Formula  Space group  Case  observed  Method  Result
Zn3S2Se  I-4m2  -1% biaxial strain in the (100) plane  -  hybrid DFT (HSE06)  theoretical direct gap Eg,dir 2.955 eV
Bi₄GeTe₇  P-3m1  -  band gap = 0.21 eV (electrical resistivity)  hybrid DFT (HSE06)  theoretical band gap 0.95 eV
Cs₄BeP₂  R-3m  -  -  MACE-MPA-0 (machine-learned potential)  isotropic shear modulus μ (Hill approximation) 3.78 GPa; VRH Young's modulus 10.45 GPa; stiffness matrix element C11 21.89 GPa; stiffness matrix element C12 13.13 GPa; stiffness matrix element C13 7.51 GPa; stiffness matrix element C33 30.78 GPa
Cu2InAlS4  I-4  (101) surface, ending in S over In, S and Al, from the bulk band edges  -  hybrid DFT (HSE06)  surface ionization potential (IP) 6.11 eV
K₂ZrTaO₆  Fm-3m  -  -  DFT (r2SCAN)  ΔHf -2.80 eV/atom
LaCuO3  Pbcm  -  -  DFT (r2SCAN)  E_hull 23 meV/atom; cohesive energy 5.51 eV/atom; ρ_calc 5.99 g cm⁻³
Au₂ZnSn₂  P2₁/m  -  -  DFT (r2SCAN)  mean Bader effective charge QB of Au -0.76 e; mean Bader effective charge QB of Zn 0.41 e; mean Bader effective charge QB of Sn 0.56 e
La₆P₅S(010) surface  C2/m  6.3 Å film  -  hybrid DFT (HSE06)  theoretical band gap 0.00 eV